vdW-DF2 predicts that trigonal TiZr4S3Se7 (P3m1) has a unit-cell volume of 401.1 Å³ and a number of atoms in the cell of 15. CHGNet 0.3.0 (machine-learned potential) gives MgMnPd2 (R-3m) a unit-cell volume (hexagonal axes, 12 atoms) of 186.9 Å³ and a volume per atom of 15.57 Å³. PET-OMat-S+D3(BJ) (machine-learned potential) gives rhombohedral Sc2S2Se (R-3m) a unit-cell volume (hexagonal axes, 15 atoms) of 326.0 Å³. r²SCAN predicts that cubic HfPdGe (F-43m) has a unit-cell volume of 226.9 Å³, a number of atoms in the cell of 12 and a volume per atom of 18.91 Å³. rMS-RPBEl gives orthorhombic Cs2Ag2TiSe4 (C222) a unit-cell volume (Z = 2) of 596.5 Å³. r2SCAN+U predicts that monoclinic Ca5Mn4O10 (C2) has a unit-cell volume of 489.8 Å³ and a number of formula units Z of 2. r²SCAN gives orthorhombic HCrO2 (Cmcm) a unit-cell volume of 134.6 Å³ and a number of atoms in the cell of 16. r2SCAN+rVV10 gives orthorhombic Na2BeSe2 (Ibam) a unit-cell volume of 413.0 Å³ and a number of atoms in the cell of 20.